Computed values

When Ba3LaBC25F5 in P1 is calculated with DFT-r2SCAN, the ρ_calc is 3.86 g/cm³, the E_compound − E_competing phases is 33 meV per atom, the atomization energy per atom is 6.96 eV/atom and the total DOS at the Fermi energy is 0.18 per eV per atom.

When ScCoZn3 in P-1, no. 2 is calculated with DFT-r2SCAN, the ρ_calc is 6.65 g/cm³.

When CsAgBr2 in Cmcm is calculated with DFT-r2SCAN, the ρ_calc is 4.84 g/cm³, the E_compound − E_competing phases is -1 meV per atom and the atomization energy per atom is 2.82 eV/atom.

As measured, B2O3 (amorphous) has a density of 1.81 g/cm³ (quenched glass). As measured, B2O3 (hexagonal, P3121) has a cohesive energy of 6.4718 eV per atom (0 K). We ran DFT-r2SCAN on boron trioxide in Pbcn, no. 60 and found that its ρ_calc is 3.09 g/cm³, its E_compound − E_competing phases is 23 meV per atom and its atomization energy per atom is 6.70 eV/atom.